| crystal | space group | method | result |
|---|---|---|---|
| cadmium zinc selenide (Cd$_{2}$ZnSe$_{3}$) | I$\bar{4}$m2 | Stillinger-Weber (force field) | unit cell volume 311.2 Å³; number of formula units Z 2 |
| ZrTa2NbB4 | Pmm2 | PET-MAD-S 1.6 (machine-learned potential) | unit cell volume (Z = 1) 94.39 Å³ |
| CsZrO$_{5}$H$_{5}$ | Cm | r2SCAN | unit cell volume 274.8 Å³; number of atoms in the cell 24 |
| Mg$_{2}$SSe | P3m1 | PBE | unit cell volume 99.61 Å³; number of formula units Z 1 |
| Sc5SeS4 | R-3m | MACE-MPA-0 (machine-learned potential) | unit cell volume (hexagonal axes, 30 atoms) 545.4 Å³; volume per atom 18.18 Å³ |
| yttrium titanium nitride (YTiN$_{2}$) | C2/m | PET-OMAD-S (machine-learned potential) | unit cell volume (8 atoms) 91.57 Å³ |
| ZnPbSSe | Pmm2 | PBE | unit cell volume 106.6 Å³; number of formula units Z 1 |
| In$_{6}$SbAs$_{5}$ | P3m1 | GFN1-xTB (tight binding) | unit cell volume 350.1 Å³; number of atoms in the cell 12 |